First-principles data

(001)-oriented Dy4B4O11F2 surface [C2/c, monoclinic], B termination above O and O, from the bulk band edges
functional: HSE06
remark: 4f levels left out
surface electron affinity (EA): 0.63 eV

Ba2SiTe2S2 [P21/m], (10-4) surface, ending in Ba0.5Te0.5 (out of Ba2SiTe2S2) over half a plane of Ba2SiTe2S2, Ba1.5SiTe1.5S2 (out of Ba2SiTe2S2) and Ba2SiTe2S2, from the bulk band edges
functional: r²SCAN+rVV10
surface electron affinity (EA): 1.72 eV

(100)-oriented GaB2As2Sb surface [Imm2, orthorhombic], 3.5 Å film
functional: r2SCAN
surface electron affinity (EA): 3.73 eV

(11-20)-oriented VAlLa3S7 surface [P63, hexagonal], La termination above LaS2, from the bulk band edges
functional: HSE06
surface electron affinity (EA): 1.28 eV

(001)-oriented CoSi3P3 surface [P21, monoclinic], Si termination above SiP, from the bulk band edges
functional: r2SCAN
surface electron affinity (EA): 3.82 eV

(010)-oriented InSc3N4 surface [Pmmn, orthorhombic], 11.3 Å film
functional: TASK
surface electron affinity (EA): 1.98 eV

(0001)-oriented rhombohedral Cr2S3 surface, a half layer of Cr termination above 3 S, from the bulk band edges
functional: r2SCAN
surface electron affinity (EA): 4.28 eV

(001)-oriented CaSe2O5 surface [C2/c, monoclinic], 13.4 Å film
functional: r²SCAN+D3(BJ)
surface electron affinity (EA): 3.04 eV

(112)-oriented CuO surface [P42/mmc, tetragonal], CuO termination above CuO, from the bulk band edges
functional: HSE06
surface electron affinity (EA): 3.11 eV

(10-11)-oriented MnNiCa3O6 surface [R-3c, rhombohedral], O termination above CaNi, from the bulk band edges
functional: r²SCAN+U
surface electron affinity (EA): 2.15 eV

PbVO3Cl [Pnma], (100) surface, ending in Pb over O, from the bulk band edges
functional: r²SCAN+rVV10
surface electron affinity (EA): 4.25 eV

(11-20)-oriented PdSrF6 surface [R-3m, rhombohedral], 10.9 Å film
functional: r²SCAN+rVV10
surface electron affinity (EA): 6.71 eV